First-principles data

Crystal & Space group & Theory & Remark & Result \\
\hline
Cs2NaBiBr6 & Fm-3m & HSEsol & - & net magnetic moment 0.00 μB/formula unit \\
TlAuS & Cmcm & vdW-DF-cx & - & total magnetic moment per formula unit 0.00 μB \\
YThHf$_2$N$_5$ & Cm & DFT-PBEsol & - & net moment 0.00 μB/formula unit \\
Na$_3$Fe$_5$O$_9$ & C2/c & r2SCAN+U+rVV10 & - & total spin moment 0.00 μB/formula unit \\
GaAlI$_4$ & I4$_1$/a & hybrid DFT (HSE06) & - & total spin moment 0.00 μB/formula unit \\
K$_2$Ga$_2$Sb$_2$O$_7$ & P$\bar{3}$m1 & DFT (r2SCAN) & - & net magnetic moment 0.00 μB/formula unit \\
BiCu$_2$O$_2$(PO$_4$) & Pnma & DFT (r2SCAN) & - & total spin moment per formula unit 0.00 μB \\
AgCrTaO4 & P4322 & PBE+U & - & magnetic moment 0.00 μB per formula unit \\
cubic quadruple perovskite PbMn$_7$O$_{12}$ & - & DFT (r2SCAN) & - & magnetic moment per formula unit 27.0 μB \\
ScNiNO & Pmmm & r2SCAN-L & - & total spin moment 0.00 μB/formula unit \\
Ti$_4$GaN$_2$ & Cmcm & DFT (r2SCAN) & - & total spin moment 0.00 μB per formula unit \\
La2AlI3 & P-3m1 & DFT (r2SCAN) & the magnetic order is undecided & net moment m per formula unit 1.18 μ_B \\
Zr$_5$TiO$_2$ & P222$_1$ & DFT (r2SCAN) & - & magnetic moment per formula unit 0.00 μB \\
V12Pt3Al & Pmmm & DFT (r2SCAN) & - & magnetic moment 0.00 μB/formula unit \\
CsVWO$_6$ & P4$_1$ & DFT (r2SCAN) & - & total magnetic moment 0.00 μB per formula unit \\
Y$_3$Ni$_8$B$_6$ & Fmmm & DFT-PBE & - & total magnetic moment per formula unit 0.00 μB \\
KBa2Cu3P3 & P-6m2 & DFT-PBEsol & - & total magnetic moment 0.00 μB per formula unit \\
Cs2FeAlO4 & F-43m & r2SCAN+U & - & total magnetic moment 0.00 μB/formula unit \\
TlAlI$_4$ & I$\bar{4}$ & r2SCAN+rVV10 & - & magnetic moment per formula unit 0.00 μB \\
AgAl$_3$As$_2$Te$_2$ & P$\bar{4}$m2 & r2SCAN+rVV10 & - & total magnetic moment per formula unit 0.00 μB \\
H$_4$Pb$_2$CuO$_4$Cl$_2$ & P4mm & hybrid DFT (HSE06) & other calculations of this phase find no net moment & net magnetic moment 1.00 μB per formula unit \\
Ag$_2$CuSbS$_4$ & I$\bar{4}$2m & hybrid DFT (HSE06) & - & net moment m per formula unit 0.00 μ_B \\
CuMgInTe$_3$ & Cm & r2SCAN+rVV10 & - & total spin moment 0.00 μB/formula unit \\
ScZr$_2$HgB$_5$ & P$\bar{3}$m1 & DFT (r2SCAN) & - & total magnetic moment 0.00 μB per formula unit \\
Si$_2$O$_3$S & P2$_1$ & r2SCAN+rVV10 & - & net magnetisation 0.00 μB per formula unit \\
FeAg$_9$Zn$_2$ & P4/mmm & DFT-PBEsol & another spin order may be lower & net moment per formula unit 3.09 μB \\
BaSbO$_3$ & R$\bar{3}$ & DFT (r2SCAN) & - & magnetic moment 0.00 μB per formula unit \\
tetragonal Mn$_3$Ge & - & WC & not the ground state & net magnetic moment 4.77 μB per formula unit \\
LiFeO2 & R-3m & DFT-PBEsol & other calculations of this phase find no net moment & net moment m per formula unit 1.0 μ_B \\
V$_3$W$_5$ & R$\bar{3}$m & DFT (r2SCAN) & - & magnetic moment per formula unit 0.00 μB \\
Mg$_3$Pt & P6$_3$/mmc & DFT (r2SCAN) & - & net magnetic moment 0.00 μB/formula unit \\
Hf$_2$GeSiAs$_2$ & P$\bar{4}$m2 & DFT (r2SCAN) & - & total spin moment 0.00 μB/formula unit \\